DFT results

When Ba4Sm2Cu2O9 [P-4n2] is calculated with r²SCAN, the ΔEf is -2.7 eV per atom.